Calculated properties

tetragonal Al2CoTa in P4/mmm by PBEsol+DMFT → Sommerfeld constant 5.836 mJ/(mol K²)
trigonal W2MoSe3Te3 in P3m1 by PBEsol+DMFT → Sommerfeld constant 6.876 mJ/(mol K²)
tetragonal Fe2BaSi2N in I4/mmm by PBEsol+DMFT → Sommerfeld constant 44.160 mJ/(mol K²)
hexagonal AgNi2Co3(11-20) surface in P-6m2, 3.8 Å film by PBEsol+DMFT → Sommerfeld constant 211.74 mJ/(mol K²)
C14 Laves phase Cr2Ti, -3% biaxial strain in the (0001) plane, other dimensions held by PBEsol+DMFT → Sommerfeld constant 5.160 mJ/(mol K²)
monoclinic CuNbTe2(010) surface in P21/m, 3.8 Å film by PBEsol+DMFT → Sommerfeld constant 18.764 mJ/(mol K²)
cubic AlNi2 in Fd-3m by PBEsol+DMFT → Sommerfeld constant 11.859 mJ/(mol K²)
trigonal W2NiCoP4 in P-3m1, at 3 GPa by PBEsol+DMFT → Sommerfeld constant 7.472 mJ/(mol K²)
hexagonal MoZr5N6 in P-6m2 by PBEsol+DMFT → Sommerfeld constant 13.82 mJ/(mol K²)
FeCoSi in Pnma, at 5 GPa by PBEsol+DMFT → Sommerfeld constant 16.533 mJ/(mol K²)
tetragonal Ir2FeMnHf4 in P4/nmm, 2 + 2 superlattice by PBEsol+DMFT → Sommerfeld constant 24.888 mJ/(mol K²)
orthorhombic PtNiZn2Y2Ge4 in C222 by PBEsol+DMFT → Sommerfeld constant 5.76 mJ/(mol K²)